First-principles data

Compound & Symmetry & System & lab value & Method & Result \\
\hline
rocksalt NaF & Fm-3m, no. 225 & - & standard entropy 51.2 J/(mol K) (cubic, 298 K) & PBEsol, harmonic & top-to-bottom frequency ratio of the lowest-lying gap in the PBEsol phonon spectrum (1 when there is no gap) 1; ZPE (PBEsol) 40.6 meV per atom; vibrational entropy at 298 K (PBEsol) 52.0 J/(mol K) \\
ZrMoP & P4/nmm, no. 129 & - & - & PBEsol, harmonic & top-to-bottom frequency ratio of the lowest-lying gap in the PBEsol phonon spectrum (1 when there is no gap) 1.51; ZPE (PBEsol) 41.3 meV per atom; vibrational entropy at 298 K (PBEsol) 84.6 J/(mol K) \\
Hf6CoSb2 & P-62m, no. 189 & element: Co & - & PBEsol, harmonic & top-to-bottom frequency ratio of the lowest-lying gap in the PBEsol phonon spectrum (1 when there is no gap) 1; ZPE (PBEsol) 24.1 meV per atom; vibrational entropy at 298 K (PBEsol) 350.1 J/(mol K); normalized first moment of the Co partial phonon DOS (PBEsol) 179 cm⁻¹; mean force constant of Co (PBEsol) 118 N/m; 1D u_rms (Co, 0 K, PBEsol) 0.0424 Å \\
Ba4In10Sn13 & I-43m, no. 217 & element: Ba & - & PBEsol, harmonic & top-to-bottom frequency ratio of the lowest-lying gap in the PBEsol phonon spectrum (1 when there is no gap) 1; ZPE (PBEsol) 17.1 meV per atom; vibrational entropy at 298 K (PBEsol) 1423 J/(mol K); normalized first moment of the Ba partial phonon DOS (PBEsol) 28 cm⁻¹; mean force constant of Ba (PBEsol) 9 N/m; 1D u_rms (Ba, 0 K, PBEsol) 0.0788 Å \\
hcp Au & - & - & Au (Fm-3m): standard entropy 11.4 cal/(mol K) (298 K, third-law calorimetry) & PBEsol, harmonic & top-to-bottom frequency ratio of the lowest-lying gap in the PBEsol phonon spectrum (1 when there is no gap) 1; ZPE (PBEsol) 16.6 meV per atom; vibrational entropy at 298 K (PBEsol) 48.2 J/(mol K) \\
beta-HfB2O5 & - & - & - & PBEsol, harmonic & top-to-bottom frequency ratio of the lowest-lying gap in the PBEsol phonon spectrum (1 when there is no gap) 1.02; ZPE (PBEsol) 109.8 meV per atom; vibrational entropy at 298 K (PBEsol) 88.8 J/(mol K) \\
rocksalt HfC & Fm-3m, no. 225 & - & standard entropy 9.85 cal/(mol K) (298 K) & PBEsol, harmonic & top-to-bottom frequency ratio of the lowest-lying gap in the PBEsol phonon spectrum (1 when there is no gap) 1.86; ZPE (PBEsol) 68.0 meV per atom; vibrational entropy at 298 K (PBEsol) 39.2 J/(mol K) \\
Sc2MoO6 & P42/mnm, no. 136 & - & - & PBEsol, harmonic & top-to-bottom frequency ratio of the lowest-lying gap in the PBEsol phonon spectrum (1 when there is no gap) 1.02; ZPE (PBEsol) 67.8 meV per atom; vibrational entropy at 298 K (PBEsol) 162.9 J/(mol K) \\